| Crystal | Space group | Method | net magnetization [μB per atom] |
|---|---|---|---|
| rhombohedral HfPd3Cs2Te6 | R-3m | HSE06 hybrid DFT | 0.0 |